DFT results

* Cu₆IO₈Br (Fm3̄m, #225): r2SCAN shifted to the HSE06 gap refractive index at long wavelengths 2.49, electronic permittivity 6.18, refractive index at 589 nm 2.65, Abbe number 10, onset of direct absorption at 1 per μm 2.92 eV, computed onset above band gap 0.09 eV